Calculated properties

We ran r²SCAN on Ru2CoZrB (P4/mmm) and found that its quadrupole coupling size (Co) is 45.3 MHz, its highest NQR line (Co) is 9.71 MHz, its field gradient Vzz (Ru) is -8.79 ×10²¹ V/m², its field gradient's asymmetry (Ru) is 0.84, its quadrupole coupling size (Ru) is 97.8 MHz and its highest NQR line (Ru) is 26.5 MHz.
When FeNa2H4 (Fmmm) (all spins aligned parallel) is calculated with PBEsol+SOC, the density of states within about 0.4 eV of the Fermi level is 0.394 states/eV per atom, the largest spin moment on one atom is 1.064 μB and the largest orbital moment on one atom, in size is 0.081 μB.
We ran r2SCAN+rVV10 on amorphous As24Se39Te37 (remark: a learned potential made the glass) and found that its harmonic heat capacity (100 K) is 0.199 J/(g K), its harmonic heat capacity (150 K) is 0.227 J/(g K), its harmonic heat capacity (200 K) is 0.240 J/(g K), its harmonic heat capacity (250 K) is 0.247 J/(g K), its harmonic heat capacity (300 K) is 0.250 J/(g K) and its harmonic heat capacity (400 K) is 0.254 J/(g K).
We ran r2SCAN+rVV10 on the (11-1) surface of C4H8Cl2NpO3 (C2/c) (ending in Cl (out of HCl) over H, H (out of HCl) and H) and found that its outer atoms move out from slab middle (Cl) is -0.63 Å.
We ran r2SCAN+rVV10 with HSE06 band edges on 1L-Mo0.5W0.5Se2/1L-WTeSe and found that its electron barrier from the lower sheet into the upper is 0.221 eV.
We ran r²SCAN on the (110) facet of Sn6Ru4Y (I-42m) (terminated by RuSn over 2 Sn) and found that its work function is 4.4 eV.
When a rhombohedral As(0001)/tetragonal Hf3Si2(110) stack is calculated with r2SCAN+rVV10, the work of separation is 3.25 J/m², the shortest distance across is 2.55 Å and the contact potential is 0.25 eV.
When AlBa2SbTe5 (Cmc21) is calculated with r2SCAN+rVV10, the volume is 35 Å³/atom.